DFT results

With r2SCAN, we obtain for Ni10RhCo (space group I4/mmm) (applied [001]–[110] shear of +1.5%) a magnetic moment per atom of 0.87 μB per atom.
Calculations on a-HfO2-Ta2O5-SrO-SiO2 (26.4 mol% SrO, 23 mol% SiO2 and 14.9 mol% Ta2O5, balance HfO2) with r2SCAN (remark: a learned potential made the glass) yield a total dielectric constant (electronic + ionic) of 13.060.
With r2SCAN+D3, we obtain for BaLiAsSe3 (space group P-3) an average volume per atom of 26.6 Å3/atom.
With r2SCAN + spin-orbit coupling, we obtain for WCo5 (space group P-62m) a spin magnetization μ₀M of 1.10 T.
With HSE06, we obtain for Sr2InBi5 (space group I4/mmm) (on the lattice of Ca2InBi5) a D(E) averaged from about 0.2 eV below to about 0.2 eV above EF of 0.485 states/eV per atom.
With r2SCAN with spin-orbit coupling, self-consistent, we obtain for NiAs-type FeSb (space group P6_3/mmc) a self-consistent r2SCAN magnetocrystalline anisotropy constant K of 2.06 MJ/m³ and a self-consistent r2SCAN magnetic anisotropy energy per magnetic atom of 0.475 meV.
With LDA, we obtain for RuAg (space group Pm-3m) a D(E) averaged from about 0.2 eV below to about 0.2 eV above EF of 1.443 states/eV per atom and a mean carrier speed at the Fermi energy of 3.760 10⁵ m/s.
With r2SCAN, we obtain for AuPd9Mn2 (space group P4/mmm) a maximum sphere-projected spin moment of 4.18 μB.
With HSE06, we obtain for GaKSb4 (space group Pnma) an average volume per atom of 33.4 Å3/atom.
Calculations on a dilute solid solution of arsenic in IrLaSi (space group P2_13) with r2SCAN (remark: it replaces Si; with a chemical potential of -1.7 eV for the replaced atom) yield an E_sol relative to the pure solute element of -1.93 eV.
Calculations on AlTi4C3 (space group P6_3/mmc) with r2SCAN yield a number of electrons in occupied 3d states per Ti atom of 2.8, a centroid of the occupied Ti 3d PDOS (EF = 0) of -2.76 eV, a number of electrons in occupied 3p states per Al atom of 2.4, a centroid of the occupied Al 3p PDOS (EF = 0) of -2.48 eV, a number of electrons in occupied 2p states per C atom of 3.3 and a centroid of the occupied C 2p PDOS (EF = 0) of -3.28 eV.
Calculations on F-43m YNiSb(100) on Fd-3m Ge(100) with r2SCAN+rVV10 with HSE06 band edges yield a band offset VBM(YNiSb) − VBM(Ge) of -0.144 eV and a band offset CBM(YNiSb) − CBM(Ge) of -0.415 eV.
With r2SCAN + spin-orbit coupling, we obtain for electron transport in AlCuSeS (space group Cc) a Seebeck coefficient at 600 K and a carrier concentration of 1e+18 cm⁻³ of -389 μV K⁻¹, a Seebeck coefficient at 600 K and a carrier concentration of 1e+19 cm⁻³ of -206 μV K⁻¹ and a Seebeck coefficient at 600 K and a carrier concentration of 1e+20 cm⁻³ of -114 μV K⁻¹.
With r2SCAN, we obtain for Au2AgSrGe (space group Imm2) an average Bader charge of Sr of 1.49 e, an average Bader charge of Ag of -0.15 e, an average Bader charge of Au of -0.70 e and an average Bader charge of Ge of 0.07 e.
With r2SCAN+U, we obtain for BiVO(PO4) (space group P-1) (at 300 K) a lattice contribution to the thermal conductivity parallel to a of 5.2 W/mK, a κph ∥ b of 5.5 W/mK and a c-axis lattice thermal conductivity of 5.3 W/mK.
Calculations on NiBiRbBr6 (space group P312) with r2SCAN+U+rVV10 shifted to the HSE06 gap yield an ordinary refractive index at 589 nm of 2.07 and a real part of the refractive index for E ∥ c at 589 nm of 1.98.
Calculations on Sr12Al14O33 (space group I-4) with r2SCAN (remark: signs depend on the cell's orientation) yield a second-order NLO tensor element d31 of 0.23 pm/V and a second-order NLO tensor element d14 of 0.08 pm/V.
Calculations on AlRbPH (space group P6_3mc) with PET-OMat-S (machine-learned potential) yield a lowest ω_opt(Γ) (< 0 if imaginary) of 57.25 1/cm.
With LDA, we obtain for Ga2Al2As3Bi (space group Cmm2) a ΔEf of -0.23 eV/atom.
With Boltzmann equation in r2SCAN, with Zn's mass set to 24.3, we obtain for ZnMg4O5 (space group C2/m) (temperature: 300, mass of: Zn, mass: 24.3) a relative coherence contribution to the lattice thermal conductivity at 300 K (BTE, r2SCAN, one element's mass changed) of 3.47 %, a r2SCAN BTE 4ph share of heat-carrying phonon scattering at T = 300 K with mass substitution on one element of 9.8 %, a mean free path Λ50 at which the normalized cumulative κ_lat reaches 0.5 (r²SCAN BTE, one element's mass modified, T = 300 K) of 40.8 nm, a r2SCAN phonon thermal conductivity in the a direction at 300 K from Boltzmann transport theory with one element's mass artificially altered of 29.48 W/mK, a κl,b (300 K, BTE, r2SCAN, mass substitution on one element) of 34.24 W/mK and a κL along c at 300 K (r2SCAN BTE, mass of one atomic species changed) of 27.95 W/mK.
Calculations on Cs2LiCrH6 (space group P-3m1) with r2SCAN shifted to the HSE06 gap yield an energy at which direct absorption first reaches 1 per micrometre of 5.48 eV, a calculated absorption onset relative to the band gap of 0.69 eV, an energy at which direct absorption first reaches 10 per micrometre of 5.73 eV, a coefficient of direct absorption for 589 nm light of 0.00 per μm and an ideal PCE at 0.5 μm absorber thickness (direct transitions only) of 0.0 %.
With HSE06, we obtain for the (110) surface of PBr7 (space group Pnma) (terminated by a half-occupied layer of Br, with a half-occupied layer of Br, Br, Br, a half-occupied layer of Br, a half-occupied layer of Br and P beneath, from the bulk band edges) an E_vac − E_CBM of 4.51 eV.
With r2SCAN+rVV10 with HSE06 band edges, we obtain for the Re_W defect in WSeS (space group P-3m1) (in the growth regime where the defect forms most readily) a defect formation energy ΔHD,q (q = +1, EF = EV) of 0.27 eV and a defect formation energy ΔHD,q (q = -1, EF = EV) of 2.51 eV.
Calculations on K3IrCl6 (space group P21/c) with HSE06 yield a calculated minimum vertical gap between the valence and conduction bands of 3.57 eV, a calculated band gap with SOC of 3.35 eV and a calculated smallest direct gap including spin–orbit coupling (SOC) of 3.35 eV.
With r2SCAN+rVV10 shifted to the HSE06 gap, we obtain for ZrSc3Cs3S8 (space group R-3m) a calculated absorption onset relative to the band gap of 0.42 eV, an energy at which direct absorption first reaches 10 per micrometre of 3.35 eV, a coefficient of direct absorption for 589 nm light of 0.00 per μm and an ideal PCE at 0.5 μm absorber thickness (direct transitions only) of 7.3 %.
Calculations on valence-band holes in CuSbF6 (space group Fm-3m) with r2SCAN + spin-orbit coupling (remark: The undoped crystal's own electrons and holes change the coefficient by 10 μV/K or more up to 10²¹ per cm³ at 300 K, up to 10²¹ at 600 K and up to 10²¹ at 900 K, and the second set's often at heavier doping and lower temperature too. Those values, of which some even have their sign reversed, hang on the overlap, and on giving electrons and holes the same relaxation time. r2SCAN can close a real gap. HSE06 gives these bands a gap of 0.42 eV) yield a Seebeck coefficient at 900 K and a carrier concentration of 1e+18 cm⁻³ of -41 μV K⁻¹, a Seebeck coefficient at 900 K and a carrier concentration of 1e+19 cm⁻³ of -40 μV K⁻¹, a Seebeck coefficient at 900 K and a carrier concentration of 1e+20 cm⁻³ of -38 μV K⁻¹ and a Seebeck coefficient at 900 K and a carrier concentration of 1e+21 cm⁻³ of -5 μV K⁻¹.
Calculations on 6H-SiC(000-1) covered by Ta5Si3 with r2SCAN with HSE06 band edges (remark: this method failed its lab check) yield a Schottky barrier Φn of 1.35 eV and a Schottky barrier Φp of 1.56 eV.
With LDA, we obtain for Ag substituting for Co in C15 TiCo2 (space group Fd-3m) (1 in 16) (remark: doubtful: it includes the strain energy of another functional's geometry) a substitution energy of 2.08 eV.
With r2SCAN+rVV10, we obtain for BiTlO2 (space group C2/c) an incompressibility of 27 GPa.
Calculations on RhRuCoV (space group Pmmm) with r2SCAN yield a number of electrons in occupied 4d states per Rh atom of 8.2 and a centroid of the occupied Rh 4d PDOS (EF = 0) of -3.32 eV.
With r2SCAN, we obtain for U6Pd4Cs2S17 (space group P4/mnc) a valence band effective density of states Nv at 300 K of 5.4e+19 cm⁻³, a VB1–VB2 splitting in the spin channel of the VBM of 0.00 eV and a ΔE to VB top of opposite spin of 0.85 eV.
With r2SCAN, we obtain for Ba3Ta6Si4O26 (space group P-62m) (remark: signs depend on the cell's orientation) an ionic contribution to the clamped EO tensor element r11 of -0.37 pm/V.